| formula | space group | functional | result |
|---|---|---|---|
| BaSrHg₂P₂ | #164 | r2SCAN | unit-cell volume (6 atoms) 163.9 Å³ |
| RbHgF2 | Pm | r2SCAN | unit-cell volume 185.2 Å³; number of atoms in the cell 8 |
| γ-InSe | - | PBE+D3(BJ) | unit-cell volume (hexagonal axes) 351.8 Å³; number of formula units Z 6 |
| In2PbCl6 | R3 | PBEsol | unit-cell volume (hexagonal axes, 27 atoms) 766.8 Å³ |
| ZrTa₃Ge₂ | #107 | PET-MAD-S 1.6 (machine-learned potential) | unit-cell volume (12 atoms) 213.1 Å³ |
| Cs₈Au₄Br₃Cl | #166 | r2SCAN+rVV10 | unit-cell volume (hexagonal axes) 2193 Å³; number of formula units Z 3 |
| Na2ZrSe3 | C2/m | HSE06 | unit-cell volume 576.0 Å³; number of atoms in the cell 24; volume per atom 24.00 Å³ |
| LaAsS | Pnma | r2SCAN | unit-cell volume 583.0 Å³; number of atoms in the cell 24 |
| Mn7SF12 | P1 | r2SCAN+U+rVV10 | unit-cell volume (20 atoms) 274.2 Å³ |
| L12 Cu3Pd | Pm-3m | SevenNet-l3i5 (machine-learned potential) | unit-cell volume (Z = 1) 51.32 Å³ |
| Au₂ScGaS₄ | #164 | SevenNet-0 (machine-learned potential) | unit-cell volume 179.6 Å³; number of formula units Z 1; volume per atom 22.46 Å³ |
| Hg₃ZnSe₄ | #121 | PET-OMat-S (machine-learned potential) | unit-cell volume 461.5 Å³; number of atoms in the cell 16 |